{"formula": "Ce2RhIr", "sg": "P21/m", "xc": "r²SCAN", "interband ε2 averaged over 800–2500 nm": 35}
{"formula": "Ti5InSb2", "sg": "I4/mcm", "xc": "r²SCAN", "interband ε2 averaged over 800–2500 nm": 36}
{"formula": "Ti2Ir3Al", "sg": "Cmmm, orthorhombic", "xc": "r²SCAN", "interband ε2 averaged over 800–2500 nm": 24}
{"formula": "NiAlSi", "sg": "Pnma", "xc": "r²SCAN", "interband ε2 averaged over 800–2500 nm": 16}
{"formula": "Ba4Rh3NbO12", "sg": "R-3m, rhombohedral", "xc": "r²SCAN", "interband ε2 averaged over 800–2500 nm": 5.5}
{"formula": "LaMgGeSi", "sg": "I41/amd", "xc": "r²SCAN", "interband ε2 averaged over 800–2500 nm": 28}
{"formula": "Mn7ZnN2", "sg": "P4/mmm, tetragonal", "xc": "r²SCAN", "interband ε2 averaged over 800–2500 nm": 23}
{"formula": "Pd2CuAg", "sg": "R-3m, rhombohedral", "xc": "r²SCAN", "interband ε2 averaged over 800–2500 nm": 26}